{"compound": "trigonal intermetallic Ir₇Ni₂", "space_group": "P3̄1m, no. 162", "method": "HISS", "unit-cell volume [Å³]": 118.7, "number of atoms in the cell": 9}
{"compound": "SrZrO3", "space_group": "R-3c", "method": "hybrid DFT (HSE06)", "unit cell volume (hexagonal axes, 30 atoms) [Å³]": 416.8}
{"compound": "cubic boron nitride", "space_group": "Fm3̄m, no. 225", "method": "r2SCAN+D3(BJ)", "unit cell volume (8 atoms) [Å³]": 42.17}
{"compound": "monoclinic Cd₈O₂SeS₅", "space_group": "Pm, no. 6", "method": "BEEF-vdW", "cell volume V (16 atoms) [Å³]": 391.0}
{"compound": "InAl4As4Bi", "space_group": "R3m", "method": "DFT (LDA)", "volume of the conventional unit cell (hexagonal axes) [Å³]": 758.5, "number of atoms in the cell": 30}
{"compound": "YCu2", "space_group": "P6/mmm", "method": "DFT (r2SCAN)", "cell volume (3 atoms) [Å³]": 54.57, "volume per atom [Å³]": 18.19}
{"compound": "orthorhombic CaFeCoSiP", "space_group": "Imm2, no. 44", "method": "DFT-PBEsol", "unit cell volume (Z = 2) [Å³]": 140.5, "volume per atom [Å³]": 14.05}
{"compound": "InAsSe3", "space_group": "Cmc21", "method": "r2SCAN+rVV10", "volume of the unit cell [Å³]": 495.0, "number of formula units Z": 4}
{"compound": "monoclinic Pb₂SrCaS₄ (lead strontium calcium sulfide)", "space_group": "P2/m, no. 10", "method": "DFT (r2SCAN)", "volume of the conventional unit cell [Å³]": 209.7, "number of formula units Z": 1}
{"compound": "tetragonal Y₅SiTe₄", "space_group": "I4/m, no. 87", "method": "r2SCAN+rVV10", "unit cell volume (20 atoms) [Å³]": 565.4, "volume per atom [Å³]": 28.27}
{"compound": "monoclinic ordered Zr₀.₅Ti₀.₅Se₂", "space_group": "P2/m, no. 10", "method": "rev-vdW-DF2", "unit cell volume [Å³]": 140.2, "number of atoms in the cell": 6}
{"compound": "KLaTi2O6", "space_group": "Amm2", "method": "DFT-PBEsol", "unit cell volume [Å³]": 235.9, "number of formula units Z": 2}